{"compound": "BeCdPb2As4", "space_group": "I-4", "method": "DFT (PBEsol)", "ΔHf [eV per atom]": 0.04}
{"compound": "La₅Si₂Bi₂", "space_group": "#64", "method": "r²SCAN+rVV10", "ΔHf [eV per atom]": -0.97}
{"compound": "Li₂C₂N₂SeS", "space_group": "#1", "system": "P1-type order, 56% pairs of dissimilar atoms", "method": "r2SCAN meta-GGA", "ΔHf [eV per atom]": -0.39}
{"compound": "C₁₁H₈HgI₃N₃O", "space_group": "#12", "method": "r²SCAN+rVV10", "ΔHf [eV per atom]": -0.07}
{"compound": "Fr₃H₂I", "space_group": "#164", "method": "r²SCAN+rVV10", "ΔHf [eV per atom]": -0.69}
{"compound": "Pd₂TeSe₆", "space_group": "#162", "method": "AM05", "ΔHf [eV per atom]": -0.20}
{"compound": "Li₆PaO₆ (lithium protactinium oxide)", "space_group": "#166", "method": "r2SCAN meta-GGA", "ΔHf [eV per atom]": -2.46}
{"compound": "ZrSeS", "space_group": "P2/m", "method": "vdW-DF3-opt1", "ΔHf [eV per atom]": -1.55}
{"compound": "SrSc₄Ni₅ intermetallic", "space_group": "#123", "method": "r2SCAN meta-GGA", "ΔHf [eV per atom]": -0.32}
{"compound": "La4PtSe3", "space_group": "Cmmm", "method": "r²SCAN+rVV10", "ΔHf [eV per atom]": -1.99}
{"compound": "TiCrMn", "space_group": "I4mm", "method": "PET-OMat-S (machine-learned potential)", "ΔHf [eV per atom]": -0.15}
{"compound": "SrFeAlSe₄ (strontium iron aluminum selenide)", "space_group": "#125", "method": "r2SCAN meta-GGA", "ΔHf [eV per atom]": -1.17}